Computed values

YW₄B (Pmmn, orthorhombic) by PET-MAD, harmonic, at constant volume, on a structure that the potential relaxed and DFT didn't -> harmonic heat capacity at 298 K by a learned potential 133.2 J/(mol K)
Mg₂GaPN₄ (Pc, monoclinic) by a learned potential, harmonic, at constant volume, without any electrons' part, on a structure that the potential relaxed and DFT didn't -> harmonic heat capacity at 298 K by a learned potential 126.4 J/(mol K)
Ga2Sn2O5 (Pbcn) by PET-MAD, harmonic, at constant volume, on a structure that the potential relaxed and DFT didn't -> harmonic heat capacity at 298 K by a learned potential 178.2 J/(mol K)
rock-salt hafnium nitride (HfN) (Fm3̄m, cubic) by a learned potential, harmonic, at constant volume, on a structure that the potential relaxed and DFT didn't -> harmonic heat capacity at 298 K by a learned potential 39.2 J/(mol K); vs experimental value: heat capacity = 40.4 J/(mol K)
Mg₂Ta₂O₅ (P3̄, trigonal) by PET-MAD, harmonic, at constant volume, on a structure that the potential relaxed and DFT didn't -> harmonic heat capacity at 298 K by a learned potential 171.9 J/(mol K)
Rh₂WO₇ (P2₁, monoclinic) by PET-OMat, harmonic, at constant volume, on a structure that the potential relaxed and DFT didn't -> harmonic heat capacity at 298 K by a learned potential 183 J/(mol K)
Cu3Ga2P4 (Amm2) by PET-MAD, harmonic, at constant volume, on a structure that the potential relaxed and DFT didn't -> harmonic heat capacity at 298 K by a learned potential 201.6 J/(mol K)
Y₇Ge (C2/m, monoclinic) by PET-OMat, harmonic, at constant volume, on a structure that the potential relaxed and DFT didn't -> harmonic heat capacity at 298 K by a learned potential 195.2 J/(mol K)
KNa2SrFe2P3O12 (C2/c) by a learned potential, harmonic, at constant volume, without any electrons' part, on a structure that the potential relaxed and DFT didn't -> harmonic heat capacity at 298 K by a learned potential 374 J/(mol K)
Ti₂(CN₂)N₂ (P3̄m1, trigonal) by PET-MAD, harmonic, at constant volume, on a structure that the potential relaxed and DFT didn't -> harmonic heat capacity at 298 K by a learned potential 114.8 J/(mol K)
CoRhZrTe₆ (Cm, monoclinic) by PET-MAD, harmonic, at constant volume, on a structure that the potential relaxed and DFT didn't -> harmonic heat capacity at 298 K by a learned potential 216.0 J/(mol K)
NbPt3Si (P4/nmm) by PET-MAD, harmonic, at constant volume, on a structure that the potential relaxed and DFT didn't -> harmonic heat capacity at 298 K by a learned potential 116.5 J/(mol K)